Simulation summary

Cu2Ta4O11 in C2/c / r2SCAN+U, harmonic / upper limit over lower limit of the lowest-frequency gap in the r2SCAN+U phonon spectrum (set to 1 without a gap) 1 / r2SCAN+U ZPE 66.5 meV/atom / vibrational entropy at 298 K (r2SCAN+U) 371 J/(mol K)
SrMn2(PO4)2 in P-1 / harmonic phonons (r2SCAN+U, with PBEsol+U's Born charges) / upper limit over lower limit of the lowest-frequency gap in the r2SCAN+U phonon spectrum (set to 1 without a gap) 1.17 / r2SCAN+U ZPE 81.6 meV/atom / vibrational entropy at 298 K (r2SCAN+U) 256 J/(mol K) / harmonic lattice specific heat at T = 298 K at the r²SCAN+U level 225 J/(mol K)
Gd3CuO6 in P-1 / harmonic phonons (r2SCAN+U, with PBEsol's Born charges) / upper limit over lower limit of the lowest-frequency gap in the r2SCAN+U phonon spectrum (set to 1 without a gap) 1.02 / r2SCAN+U ZPE 58.1 meV/atom / vibrational entropy at 298 K (r2SCAN+U) 221 J/(mol K) / harmonic lattice specific heat at T = 298 K at the r²SCAN+U level 201 J/(mol K)
VO in Pmmn, element: O / harmonic phonons (r2SCAN+U, with PBEsol+U's Born charges) / upper limit over lower limit of the lowest-frequency gap in the r2SCAN+U phonon spectrum (set to 1 without a gap) 1.15 / r2SCAN+U ZPE 64.6 meV/atom / vibrational entropy at 298 K (r2SCAN+U) 34.0 J/(mol K) / harmonic lattice specific heat at T = 298 K at the r²SCAN+U level 39.2 J/(mol K) / centroid of the O partial vibrational DOS (r2SCAN+U) 435 cm-1 / r2SCAN+U mean force constant of O 186 N/m; vs lab value: VO (B1, Fm-3m): standard entropy 38.9 J/(mol K) (298 K); VO (Fm-3m): heat capacity 45.4 J/(mol K) (298 K)
LiNiAsO4 in Imma / harmonic phonons (r2SCAN+U, with PBEsol+U's Born charges) / upper limit over lower limit of the lowest-frequency gap in the r2SCAN+U phonon spectrum (set to 1 without a gap) 1.28 / r2SCAN+U ZPE 75.6 meV/atom / vibrational entropy at 298 K (r2SCAN+U) 110.6 J/(mol K) / harmonic lattice specific heat at T = 298 K at the r²SCAN+U level 126.0 J/(mol K)
Al3MoO6 in R32 / harmonic phonons (r2SCAN+U, with PBEsol+U's Born charges) / upper limit over lower limit of the lowest-frequency gap in the r2SCAN+U phonon spectrum (set to 1 without a gap) 1 / r2SCAN+U ZPE 86.4 meV/atom / vibrational entropy at 298 K (r2SCAN+U) 120 J/(mol K) / harmonic lattice specific heat at T = 298 K at the r²SCAN+U level 166 J/(mol K)
La2MnO4 in P4_2/ncm, element: O / harmonic phonons (r2SCAN+U, with PBEsol+U's Born charges) / upper limit over lower limit of the lowest-frequency gap in the r2SCAN+U phonon spectrum (set to 1 without a gap) 1 / r2SCAN+U ZPE 46.2 meV/atom / vibrational entropy at 298 K (r2SCAN+U) 192.5 J/(mol K) / harmonic lattice specific heat at T = 298 K at the r²SCAN+U level 151.2 J/(mol K) / r2SCAN+U mean vibrational frequency of the oxygen sublattice 320 cm-1 / r2SCAN+U mean force constant of O 118 N/m
CuHgMn2O6 in C2/m / harmonic phonons (r2SCAN+U, with PBEsol+U's Born charges) / upper limit over lower limit of the lowest-frequency gap in the r2SCAN+U phonon spectrum (set to 1 without a gap) 1 / r2SCAN+U ZPE 70.5 meV/atom / vibrational entropy at 298 K (r2SCAN+U) 185 J/(mol K) / harmonic lattice specific heat at T = 298 K at the r²SCAN+U level 185 J/(mol K) / harmonic volumetric heat capacity at 298 K (r2SCAN+U) 2.372 MJ/(m³·K)
Ac2CuO4 in I4/mmm / r2SCAN+U, harmonic / upper limit over lower limit of the lowest-frequency gap in the r2SCAN+U phonon spectrum (set to 1 without a gap) 1 / r2SCAN+U ZPE 46.0 meV/atom / vibrational entropy at 298 K (r2SCAN+U) 185.5 J/(mol K)
CuSiF6 in P-1 / harmonic phonons (r2SCAN+U, with PBEsol+U's Born charges) / upper limit over lower limit of the lowest-frequency gap in the r2SCAN+U phonon spectrum (set to 1 without a gap) 1.04 / r2SCAN+U ZPE 68.8 meV/atom / vibrational entropy at 298 K (r2SCAN+U) 152.8 J/(mol K) / harmonic lattice specific heat at T = 298 K at the r²SCAN+U level 149.6 J/(mol K)
CoO(OH) in Pnma / r2SCAN+U, harmonic / upper limit over lower limit of the lowest-frequency gap in the r2SCAN+U phonon spectrum (set to 1 without a gap) 1.51 / r2SCAN+U ZPE 130.1 meV/atom / vibrational entropy at 298 K (r2SCAN+U) 36.0 J/(mol K)
Ba2SrMoO6 in P21/c, element: Sr / r2SCAN+U, harmonic / upper limit over lower limit of the lowest-frequency gap in the r2SCAN+U phonon spectrum (set to 1 without a gap) 1.18 / r2SCAN+U ZPE 51.7 meV/atom / vibrational entropy at 298 K (r2SCAN+U) 271 J/(mol K) / centroid of the Sr partial vibrational DOS (r2SCAN+U) 166 cm-1 / r2SCAN+U mean force constant of Sr 162 N/m / RMS displacement of Sr along one axis at 0 K (r2SCAN+U) 0.0374 Å
CuAlF5 in C2/c / harmonic phonons (r2SCAN+U, with PBEsol+U's Born charges) / upper limit over lower limit of the lowest-frequency gap in the r2SCAN+U phonon spectrum (set to 1 without a gap) 1 / r2SCAN+U ZPE 62.4 meV/atom / vibrational entropy at 298 K (r2SCAN+U) 144.9 J/(mol K) / harmonic lattice specific heat at T = 298 K at the r²SCAN+U level 137.2 J/(mol K)
SrMn2O3 in Immm / harmonic phonons (r2SCAN+U, with PBEsol+U's Born charges) / upper limit over lower limit of the lowest-frequency gap in the r2SCAN+U phonon spectrum (set to 1 without a gap) 1.06 / r2SCAN+U ZPE 48.7 meV/atom / vibrational entropy at 298 K (r2SCAN+U) 149.4 J/(mol K) / harmonic lattice specific heat at T = 298 K at the r²SCAN+U level 128.4 J/(mol K)
NiTeO3 in Pnma / harmonic phonons (r2SCAN+U, with PBEsol+U's Born charges) / upper limit over lower limit of the lowest-frequency gap in the r2SCAN+U phonon spectrum (set to 1 without a gap) 1.12 / r2SCAN+U ZPE 60.7 meV/atom / vibrational entropy at 298 K (r2SCAN+U) 104.0 J/(mol K) / harmonic lattice specific heat at T = 298 K at the r²SCAN+U level 99.0 J/(mol K)
BeCo2O4 in Fd-3m / r2SCAN+U+rVV10, harmonic / upper limit over lower limit of the lowest-frequency gap in the r2SCAN+U phonon spectrum (set to 1 without a gap) 1 / r2SCAN+U ZPE 95.5 meV/atom / vibrational entropy at 298 K (r2SCAN+U) 69.3 J/(mol K)
NiAl3V4O16 in P-1 / harmonic phonons (r2SCAN+U, with PBEsol+U's Born charges) / upper limit over lower limit of the lowest-frequency gap in the r2SCAN+U phonon spectrum (set to 1 without a gap) 1.11 / r2SCAN+U ZPE 83.5 meV/atom / vibrational entropy at 298 K (r2SCAN+U) 348 J/(mol K) / harmonic lattice specific heat at T = 298 K at the r²SCAN+U level 410 J/(mol K)
FeWO4 in P-1, element: O / harmonic phonons (r2SCAN+U, with PBEsol+U's Born charges) / upper limit over lower limit of the lowest-frequency gap in the r2SCAN+U phonon spectrum (set to 1 without a gap) 1.01 / r2SCAN+U ZPE 70.5 meV/atom / vibrational entropy at 298 K (r2SCAN+U) 114.0 J/(mol K) / harmonic lattice specific heat at T = 298 K at the r²SCAN+U level 111.6 J/(mol K) / centroid of the O partial vibrational DOS (r2SCAN+U) 470 cm-1 / r2SCAN+U mean force constant of O 253 N/m; vs lab value: FeWO4 (P2/c): standard entropy 131.9 J/(mol K) (298 K), heat capacity 114.6 J/(mol K) (298 K)
CaCuO2 in Cmcm, element: Ca / harmonic phonons (r2SCAN+U, with PBEsol+U's Born charges) / upper limit over lower limit of the lowest-frequency gap in the r2SCAN+U phonon spectrum (set to 1 without a gap) 1.05 / r2SCAN+U ZPE 56.9 meV/atom / vibrational entropy at 298 K (r2SCAN+U) 86.0 J/(mol K) / harmonic lattice specific heat at T = 298 K at the r²SCAN+U level 81.6 J/(mol K) / centroid of the Ca partial vibrational DOS (r2SCAN+U) 218 cm-1 / r2SCAN+U mean force constant of Ca 125 N/m